[r²SCAN] yttrium germanide YGe₃ (Cmcm): volume of the unit cell (16 atoms) = 331.2 Å³
[GGA-PBEsol] iron hafnium niobium oxide FeHf₂NbO₈ (Cmm2): volume of the unit cell (Z = 2) = 281.0 Å³, volume per atom = 11.71 Å³
[GGA-PBEsol] In₂Ga₂SeTe₃ (Fmm2): volume of the unit cell = 876.7 Å³, number of formula units Z = 4
[HSE] Ca₆Sn₂NF (Fm-3m): volume of the unit cell (40 atoms) = 944.8 Å³
[r²SCAN] Ca₄SSe₃ (Cmmm): volume of the unit cell = 405.7 Å³, number of formula units Z = 2, volume per atom = 25.36 Å³
[r²SCAN] lithium yttrium fluoride LiYF₄ (I4₁/amd): volume of the unit cell (Z = 4) = 315.4 Å³
[AM05] Ag₃TeS₃Cl (R3m): volume of the unit cell (hexagonal axes) = 595.9 Å³, number of formula units Z = 3
[GGA-PBEsol] Ge₂BiSc₃Te₈ (Pm): volume of the unit cell (14 atoms) = 430.7 Å³, volume per atom = 30.76 Å³
[r²SCAN] Sc3ZrRu4 (C2/m): volume of the unit cell = 528.3 Å³, number of atoms in the cell = 32, volume per atom = 16.51 Å³
[r2SCAN0] Na₆Ho₈O₁₂(O₂)₃ (P2₁/c): volume of the unit cell (64 atoms) = 849.3 Å³
[PET-OMat-S (machine-learned potential)] Cd₄SSeTe₂ (Cm): volume of the unit cell = 512.2 Å³, number of formula units Z = 2
[GGA-PBEsol] MgCd₂SSe₂ (Immm): volume of the unit cell (Z = 2) = 250.6 Å³
[r2SCAN+rVV10] Cs₃W₅S₁₀F₃ (P-1): volume of the unit cell (42 atoms) = 888.3 Å³
[r²SCAN] Ti7Ta4N12 (C2/m): volume of the unit cell = 466.9 Å³, number of atoms in the cell = 46
[r2SCAN+U] sodium molybdenum oxide Na₂MoO₃ (P-1): volume of the unit cell (Z = 2) = 140.4 Å³
[r²SCAN] lithium beryllium oxide Li₂BeO₂ (C2/c): volume of the unit cell (20 atoms) = 153.6 Å³
[r2SCAN+rVV10] Re-Cu-Al compound Re₂Cu₈Al₅ (I4/mmm): volume of the unit cell (30 atoms) = 376.5 Å³
[EAM (force field)] Cu4Zr3Pd (Im-3m): volume of the unit cell (16 atoms) = 250.0 Å³, volume per atom = 15.63 Å³
[r²SCAN] strontium iridium fluoride SrIrF₇ (C2/m): volume of the unit cell (Z = 4) = 526.3 Å³
[GGA-PBEsol] W-Ni-Zn compound WNi₃Zn₂ (P4/mmm): volume of the unit cell (Z = 1) = 71.82 Å³
[GGA-PBEsol] niobium vanadium carbide NbV₃C₄ (Pmm2): volume of the unit cell = 94.16 Å³, number of formula units Z = 1
[HSE] silver gallium telluride AgGaTe₂ (I-42d): volume of the unit cell = 493.5 Å³, number of atoms in the cell = 16
[GGA-PBE] B1 LaSb: volume of the unit cell = 280.5 Å³, number of formula units Z = 4, volume per atom = 35.06 Å³
[MACE-MPA-0 (machine-learned potential)] Sn₃Bi₂Se₃Te₃ (C2/m): volume of the unit cell = 696.8 Å³, number of formula units Z = 2
[r2SCAN+U] lithium iron chromium oxide Li₄FeCr₃O₈ (C2/m): volume of the unit cell = 282.6 Å³, number of formula units Z = 2, volume per atom = 8.830 Å³
[GGA-PBEsol] cubic GeTe: volume of the unit cell = 204.5 Å³, number of formula units Z = 4
[GGA-PBEsol] KCaBrI₂ (P2₁/m): volume of the unit cell (Z = 2) = 400.3 Å³, volume per atom = 40.03 Å³
[r2SCAN+U] Li2VO2F (Cmcm): volume of the unit cell = 206.6 Å³, number of atoms in the cell = 24
[r²SCAN] Dy2Te4O11 (C2/c): volume of the unit cell = 985.3 Å³, number of atoms in the cell = 68, volume per atom = 14.49 Å³
[GGA-PBEsol] zinc-blende SiGe (F-43m): volume of the unit cell = 169.9 Å³, number of formula units Z = 4, volume per atom = 21.24 Å³
[r²SCAN] filled skutterudite CaFe₄As₁₂: volume of the unit cell (34 atoms) = 574.6 Å³, volume per atom = 16.90 Å³
[r²SCAN] pseudowollastonite (CaSiO3) (C2/c): volume of the unit cell = 1584 Å³, number of formula units Z = 24